{"formula": "trigonal KYVBr6", "sg": "P-31c, trigonal", "xc": "r2SCAN+U+rVV10", "Curie temperature [K]": 1.2, "magnetic transition temperature (MFA) [K]": 1.7, "Curie–Weiss temperature [K]": 1.7, "magnon energy bandwidth [meV]": 0.44, "spin wave stiffness D [meV Å²]": 2.0, "exchange stiffness [pJ/m]": 0.01}
{"formula": "rhombohedral CoMoF6", "sg": "R-3, rhombohedral", "xc": "r2SCAN+U", "Curie temperature [K]": 61, "magnetic transition temperature (MFA) [K]": 84, "Curie–Weiss temperature [K]": -78, "magnon energy bandwidth [meV]": 22, "spin wave stiffness D [meV Å²]": 202, "exchange stiffness [pJ/m]": 0.76}
{"formula": "V(PO4)F", "sg": "P-1", "xc": "r2SCAN+U", "Curie temperature [K]": 2.9, "magnetic transition temperature (MFA) [K]": 5.7, "Curie–Weiss temperature [K]": 4.3, "magnon energy bandwidth [meV]": 6.3, "spin wave stiffness D [meV Å²]": 5.6, "exchange stiffness [pJ/m]": 0.03}
{"formula": "rhombohedral BiCr3(BO3)4", "sg": "R32, rhombohedral", "xc": "r2SCAN+U", "Curie temperature [K]": 18, "magnetic transition temperature (MFA) [K]": 23, "Curie–Weiss temperature [K]": 23, "magnon energy bandwidth [meV]": 7.4, "spin wave stiffness D [meV Å²]": 15, "exchange stiffness [pJ/m]": 0.27}